First-principles data

Fe2NiGa inverse Heusler alloy was studied in GGA-PBEsol, where its cell volume V equals 182.1 Å³ and its number of atoms in the cell equals 16.